DFT results

Mg3 O12 Sc2 Si3 in I-42d was studied in r2SCAN, where its cell volume V equals 841.6 Å³ and its number of atoms in the cell equals 80.
NaBaVO4 (sodium barium orthovanadate) in P3 was studied in r2SCAN+U, where its cell volume V (Z = 2) equals 212.9 Å³.
SrPrAl4 in F-43m was studied in BEEF-vdW, where its cell volume V (Z = 4) equals 540.2 Å³ and its volume per atom equals 22.51 Å³.
Within r2SCAN, Al1 C1 Cr1 Ni2 in P4/mmm is found to have a cell volume V (5 atoms) of 54.29 Å³ and a volume per atom of 10.86 Å³.
YAlO3 in Pnma was studied in r2SCAN0, where its cell volume V (20 atoms) equals 200.0 Å³.
Within vdW-DF-cx, Cr2 K3 P3 S12 in P2_1/c (remark: it relaxed far from the starting structure) is found to have a cell volume V of 2052 Å³ and a number of atoms in the cell of 80.
Cd1 Fe16 Ge7 O32 in Cm was studied in r2SCAN+U, where its cell volume V equals 1212 Å³ and its number of formula units Z equals 2.
Within PET-MAD-S 1.6 (machine-learned potential), Li2CaSiO4 (lithium calcium silicate) in I-42m is found to have a cell volume V (16 atoms) of 163.0 Å³ and a volume per atom of 10.19 Å³.
TmO(OH) in P21/m was studied in r2SCAN, where its cell volume V equals 82.96 Å³, its number of atoms in the cell equals 8 and its volume per atom equals 10.37 Å³.
Within r2SCAN+SOC, Ta4W in I4/m is found to have a cell volume V (10 atoms) of 175.9 Å³ and a volume per atom of 17.59 Å³.
Within r2SCAN+U+rVV10, Sr2CuO2(O2) in P-1 is found to have a cell volume V (14 atoms) of 198.8 Å³ and a volume per atom of 14.20 Å³.
Within r2SCAN, Cs1 Sc1 Se1 Te1 in R3m is found to have a cell volume V (hexagonal axes) of 391.3 Å³ and a number of formula units Z of 3.